DFT results

At the HSE06+D3(BJ) level, tetragonal Ta2Se (space group No. 129) (+0.8% uniaxial strain along [100]) shows a frequency of the lowest Γ-point optical mode (negative values denote imaginary frequencies) of 59.12 1/cm.